Q: What does optB88-vdW give for Mg3BN3 (space group P4/mmm)?
A: The lowest zone-center optical phonon frequency (negative if imaginary) is 151.8 cm⁻¹.